DFT results

According to PBEsol+DMFT, FePtNiCu [I4̄m2] has a long-time d-shell moment in the paramagnet (maximum over sites) of 2.625 μB and an instantaneous d-shell moment (maximum over sites) of 2.819 μB. According to PBEsol+DMFT, Co2NiGa [P4/mmm] (on the lattice of Pt2NiGa) has a long-time d-shell moment in the paramagnet (maximum over sites) of 1.448 μB, an instantaneous d-shell moment (maximum over sites) of 1.796 μB and a quasiparticle mass enhancement of 6.345. At the PBEsol+DMFT level, Mn₂Ga₂AlIn [Amm2] shows a long-time d-shell moment in the paramagnet (maximum over sites) of 1.504 μB, an instantaneous d-shell moment (maximum over sites) of 2.393 μB and a quasiparticle mass enhancement of 3.335. According to PBEsol+DMFT, Mn₅B₂ [C2/c] (uniaxial [010] strain of +1%) has a long-time d-shell moment in the paramagnet (maximum over sites) of 0.853 μB, an instantaneous d-shell moment (maximum over sites) of 2.171 μB and a quasiparticle mass enhancement of 1.819. According to PBEsol+DMFT, Zr₂RuIn [P4/mmm] has a long-time d-shell moment in the paramagnet (maximum over sites) of 0.058 μB, an instantaneous d-shell moment (maximum over sites) of 1.492 μB and a quasiparticle mass enhancement of 1.028. According to PBEsol+DMFT, MgPd₅Ag₂ [I4/mmm] has a long-time d-shell moment in the paramagnet (maximum over sites) of 0.041 μB, an instantaneous d-shell moment (maximum over sites) of 0.552 μB and a quasiparticle mass enhancement of 1.046. At the PBEsol+DMFT level, the Ir₈Cu (110) surface [I4/mmm] (film 17.2 angstroms in thickness) shows a long-time d-shell moment in the paramagnet (maximum over sites) of 0.011 μB, an instantaneous d-shell moment (maximum over sites) of 0.403 μB and a quasiparticle mass enhancement of 1.001. At the PBEsol+DMFT level, Zn(Au) in TaFe₄Au [F4̄3m] (site fraction 1/4) shows a long-time d-shell moment in the paramagnet (maximum over sites) of 1.403 μB and an instantaneous d-shell moment (maximum over sites) of 2.176 μB. At the PBEsol+DMFT level, PtCo₈ [I4/mmm] shows a long-time d-shell moment in the paramagnet (maximum over sites) of 0.902 μB, an instantaneous d-shell moment (maximum over sites) of 1.668 μB and a quasiparticle mass enhancement of 2.468. According to PBEsol+DMFT, Fe2Rh8Zn2SnPb3 [I4/mmm] (-1.6% uniaxial strain along [001]) has a long-time d-shell moment in the paramagnet (maximum over sites) of 2.898 μB and an instantaneous d-shell moment (maximum over sites) of 3.012 μB. According to PBEsol+DMFT, K₂PdSe₂ [Immm] has a long-time d-shell moment in the paramagnet (maximum over sites) of 0.000 μB and an instantaneous d-shell moment (maximum over sites) of 0.771 μB. According to PBEsol+DMFT, CoAl₂ [P6̄2m] has a long-time d-shell moment in the paramagnet (maximum over sites) of 0.100 μB, an instantaneous d-shell moment (maximum over sites) of 1.337 μB and a quasiparticle mass enhancement of 1.223.